Calculations on trigonal SrMg2N2 (space group P-3m1, #164) (under uniaxial strain of -1.5% in the [1-100] direction) with OFR2 yield a cell volume per atom of 14 Å^3/atom.

With r2SCAN meta-GGA, we obtain for tetragonal SrCuGaSi2 (space group I-4m2, #119) a real permittivity ε′ at 633 nm of 9.7 and an absorptive part ε2 of the complex permittivity for 633 nm light of 18.

Calculations on the (100) C15b Laves phase CaMgNi4 surface (Ca-terminated, with 2 Ni beneath) with r2SCAN meta-GGA yield an electron work function of 2.4 eV.

Calculations on monoclinic FeNiPt8 (space group P2/m, #10) with rVV10+SOC (remark: doubtful: it includes the strain energy of another functional's geometry) yield an excess enthalpy over a mechanical mixture of R-3m FePt4 and R-3m NiPt4 of -12.38 meV/atom.

With r2SCAN+rVV10, we obtain for monoclinic CoCrTe4 (space group P2/m, #10) a cobalt 3d density of states at the Fermi energy per eV per cobalt atom of 0.75, a chromium 3d density of states at the Fermi energy per eV per chromium atom of 0.27, a tellurium 5s density of states at the Fermi energy per eV per tellurium atom of 0.013 and a tellurium 5p density of states at the Fermi energy per eV per tellurium atom of 0.46.

Calculations on the 121Sb Mössbauer parameters of monoclinic Sc2CoSb (space group P21/m, #11) with r2SCAN meta-GGA yield a Sb Mössbauer isomer shift with respect to InSb of 1.76 mm/s, a signed quadrupole coupling constant (QCC) of Sb of -3.78 mm/s, an EFG tensor eigenvalue Vzz for Sb of 8.63 ×10²¹ V/m² and an EFG asymmetry parameter η at the Sb site of 0.23.

Calculations on orthorhombic CaLaCuGe3 (space group Fmmm, #69) with r2SCAN meta-GGA yield a stiffness matrix element C44 of 37.5 GPa, a stiffness matrix element C55 of 52.1 GPa and a stiffness matrix element C66 of 48.7 GPa.

Calculations on a-Si0.68Al0.26B0.06O0.826N0.676 with r2SCAN+rVV10 (remark: a learned potential made the glass) yield a compressional wave velocity of 8.22 km/s and a transverse speed of sound of 4.68 km/s.

Calculations on InGa3Sb4 (space group P-43m) with a search for surface states (r2SCAN+rVV10) yield a theoretical extension of empty surface states into the gap from the conduction band edge of 0.00 eV, a theoretical extension of filled surface states into the gap from the valence band edge of 0.00 eV and a theoretical portion of the bandgap spanned by surface states of 0.00 eV.

With r2SCAN with HSE06 band edges, we obtain for the point defect V_{Se} in monoclinic Cu2CdSnSe2S2 (space group C2, #5) (in the growth limit that most favours this defect) (remark: further charges may be stable) a charge-state 0 formation energy (EF at the VB maximum) of 1.07 eV.

With HSE06 hybrid DFT, we obtain for rhombohedral CdHg2S2Se (space group R3m, #160) a theoretical Eg of 0.6 eV.

Calculations on a neutral Bi interstitial in InBi2Te4 (space group R-3m) (28-atom cell) with SCAN yield an electronic DOS in a window of about ±0.4 eV centered on the Fermi energy of 0.259 states/eV per atom.

Calculations on tetragonal SrY2Sn9 (space group P4/mmm, #123) with r2SCAN meta-GGA yield a ρ × λ (worst axis) of 12.2 ×10⁻¹⁶ Ω m².

With HSE06 + spin-orbit coupling, we obtain for the In0.625Al0.375As0.4375P0.5625/In0.3125Al0.6875As0.3125P0.6875 interface, strained to GaAs (110) a valence band offset ΔEv (positive if lower in the second layer) of 0.413 eV, a theoretical Eg(first layer) of 1.658 eV and a theoretical Eg(second layer) of 2.044 eV.

Calculations on the point defect V_{O} in tetragonal Cu2MgO4 (space group I41/a, #88) with r2SCAN with HSE06 band edges (remark: further charges may be stable) yield a zero-phonon line energy E_ZPL for capture of an electron by the defect with charge +2 of 1.31 eV, a relaxation energy for electron capture in charge state +2 of 0.19 eV, a mean phonon energy ħω for electron capture at q = +2 of 44 meV, a Huang–Rhys factor S (lower bound, electron capture, q = +2) of 4.3, a classical electron capture barrier ΔEb (initial charge +2) of 1.64 eV and a PL peak position for radiative electron capture by the +2 charge state of 1.12 eV.

With r2SCAN+rVV10 and r2SCAN, we obtain for orthorhombic Ba2OS (space group Pmn21, #31) a Fröhlich coupling constant α for electrons of 2.37, a stabilisation energy of the electron polaron of 95 meV, a conduction-band polaron mass of 0.83 m₀, a Fröhlich coupling constant α for holes of 3.51 and a polaron binding energy for holes of 144 meV.

With SCAN, we obtain for rhombohedral K4CdP2 (space group R-3m, #166) a cell volume per atom of 36 Å^3/atom.

Calculations on monoclinic Ta3VIr4 (space group P2/m, #10) with r2SCAN meta-GGA yield a real permittivity ε′ at 633 nm of 12 and an absorptive part ε2 of the complex permittivity for 633 nm light of 21.

Calculations on hexagonal CoCrN2 (space group P63mc, #186) with HSE06 hybrid DFT (remark: doubtful: a missing or small moment may come from starting with too little spin, or none) yield a min. optical phonon freq. at Γ (imag. as negative) of 86.38 1/cm.

With HSE06 hybrid DFT, we obtain for monoclinic Ca2ZrSnN4 (space group P2/m, #10) (at a pressure of 6 GPa) a min. optical phonon freq. at Γ (imag. as negative) of 114.2 1/cm.

Calculations on LuCu2O4 (space group C2/c) with r2SCAN meta-GGA yield an O rms displacement from equilibrium along a, ⟨u_a²⟩^(1/2), at 298 K of 0.076 Å, an RMS atomic displacement (O, b axis, 298 K) of 0.065 Å and a root mean square atomic displacement (O, ∥ c, 298 K) of 0.075 Å.

With r2SCAN+U, we obtain for tetragonal CaMnO3 (calcium manganite) (space group I4/mcm, #140) an average QTAIM atomic volume of Ca of 11.0 Å³, an average QTAIM atomic volume of Mn of 6.4 Å³ and an average QTAIM atomic volume of O of 11.3 Å³.

With HSE06 hybrid DFT, we obtain for monoclinic AgMgInSe3 (space group Cm, #8) a theoretical lowest direct bandgap of 1.25 eV and a theoretical band gap with SOC of 1.21 eV.

With r2SCAN meta-GGA, we obtain for orthorhombic MoZn5 (space group Cmmm, #65) a shear modulus of 67 GPa and a Young's modulus of 172 GPa.